Pt5Pd2Rh5 (C2/m, No. 12); r²SCAN; volume 14.7 Å^3/atom
Ru2CaAsP (I4mm, No. 107); r²SCAN; ε2 at 0.5 eV excluding the intraband (Drude) term 12; ε2 at 0.75 eV excluding the intraband (Drude) term 15; ε2 at 1 eV excluding the intraband (Drude) term 14; ε2 at 1.25 eV excluding the intraband (Drude) term 16; ε2 at 1.5 eV excluding the intraband (Drude) term 14; ε2 at 2 eV excluding the intraband (Drude) term 17
Sn2HgMgAs4 (I-4, No. 82), hole carriers; HSE06 + spin-orbit coupling; 900 K Seebeck coefficient when doped to 1e+18 carriers per cubic centimeter -64 μV K⁻¹; 900 K Seebeck coefficient when doped to 1e+19 carriers per cubic centimeter 388 μV K⁻¹; 900 K Seebeck coefficient when doped to 1e+20 carriers per cubic centimeter 252 μV K⁻¹; 900 K Seebeck coefficient when doped to 1e+21 carriers per cubic centimeter 110 μV K⁻¹
PtPd2CoSe6 (R-3, No. 148); MACE-MPA-0 (machine-learned potential); volume 20.1 Å^3/atom
a-In2O3, Cu_i, mean over sites; HSE06 (remark: this method missed its lab check; a learned potential made the glass; often inside a band); Et − EV, vertical transition +2 → +3 -0.53 eV; vertical transition level (+2 → +3), depth below the conduction band minimum 2.64 eV
Zr2Pd5Pt (Pbam); r²SCAN; plasma frequency ωp 2.49 eV; rms band velocity at the Fermi level 4.02 ×10⁵ m/s; product of electrical resistivity ρ and carrier mean free path λ 42.4 ×10⁻¹⁶ Ω m²; plasma frequency along the direction where it is lowest 2.45 eV; largest principal plasma frequency 2.52 eV; ρ0λ along the best axis 39.9 ×10⁻¹⁶ Ω m²
Ag3Zr4 (I4/mmm, No. 139); r²SCAN; average atomic basin volume of zirconium from Bader analysis 18.8 Å^3; average atomic basin volume of silver from Bader analysis 22.1 Å^3
AlGa3Pd4Sr2 (P-4m2, No. 115); r²SCAN; plasma frequency 4.9 eV; vF,rms 0.61 ×10⁶ m/s; total DOS at the Fermi level (both spins) 0.50 per eV per atom; electron-phonon coupling parameter λep 0.58; transport e-ph coupling strength (λtr) 0.60; λtr-weighted median phonon energy 8.1 meV
ZnTe (F-43m), N on Te's site next to interstitial H; HSE06 (remark: the host may rearrange around N_Te–H_i(-2); shallow levels aren't counted); most negative stable charge state -2 e
Zr2Co on top of 3C-SiC(110); r²SCAN with HSE06 band edges (remark: this method failed its lab check); barrier height ΦBn 0.48 eV; barrier height ΦBp 1.74 eV
GaIr4Mn3 (Pmmm, No. 47); r²SCAN; magnetic moment per atom 0.00 μ_B/atom
Nb5HfC6 (C2/m, No. 12); r²SCAN; magnetic moment per atom 0.00 μ_B/atom
LaNi2Rh3 (P6/mmm), (10-11) surface, no spin; r²SCAN; surface energy per unit area 2.04 J m⁻²
Au2MgHF11 (P21/c, No. 14); r²SCAN+rVV10; energy above the hull (EAH) 5 meV/atom; cohesive energy per atom 3.17 eV/atom; theoretical density 5.08 g/cc; heat of formation with spin-orbit effects included -1.759 eV/atom
Sc2ZnO (R3m, No. 160); HSE06; volume 15.6 Å^3/atom
Sr2BO3Br (P-3m1, No. 164); r²SCAN; C11 130 GPa; C12 47.4 GPa; C13 25.7 GPa; C33 67.5 GPa; C44 20.7 GPa; C14 0.4 GPa
NbCr2 on top of AlN(000-1); r²SCAN; interfacial energy per unit area (γ_int) 2.67 J m⁻²
Rh7Y (Fm-3m, No. 225); r²SCAN (remark: metallic, and in good metals electrons carry most of the heat); B/G ratio 1.85; longitudinal speed of sound 5.83 km/s; transverse sound velocity 3.27 km/s; mean sound speed 3.64 km/s; ΘD 441 K; theoretical minimum κL 1.1 W/(m·K)
WAc6O12 (R-3, No. 148); r²SCAN; 2p orbital population per O atom (occupied states) 4.8; VBM-referenced center of mass of the occupied O 2p partial DOS -1.48 eV
MnMgSiO5 (P-1, No. 2); r²SCAN+U; root-mean-square displacement of Mg along one axis at 298 K 0.112 angstrom; root-mean-square displacement of Mn along one axis at 298 K 0.054 angstrom; root-mean-square displacement of Si along one axis at 298 K 0.058 angstrom; root-mean-square displacement of O along one axis at 298 K 0.073 angstrom
Mn8Ca5Sr3O21 (P1, No. 1); HSE06; calculated bandgap Eg for a single spin orientation 3.56 eV
AlCo2Mo (P4/mmm, No. 123), neutral V_Al, 32-atom cell; PBEsol; density of states within about 0.4 eV of the Fermi energy 0.685 states/eV per atom
Co6O5F7 (P1, No. 1); r²SCAN+U; C45 15.8 GPa; C46 4.9 GPa; C56 20.1 GPa
CrB-type nickel monoboride; r²SCAN; density of states within about 0.4 eV of the Fermi energy 0.289 states/eV per atom